EAM (force field) predicts that AgAl₃ (space group No. 221) has a conventional cell volume (4 atoms) of 66.78 Å³. r²SCAN+rVV10 predicts that PdBa₃Si₅ (space group No. 189) has a conventional cell volume (Z = 1) of 226.4 Å³ and a volume per atom of 25.16 Å³. r²SCAN predicts that V₂Ag₂O₇ (space group No. 43) has a conventional cell volume of 1263 Å³, a number of formula units Z of 8 and a volume per atom of 14.35 Å³. r²SCAN+rVV10 predicts that B₂SeS (space group No. 160) has a conventional cell volume (hexagonal axes) of 180.0 Å³ and a number of formula units Z of 3.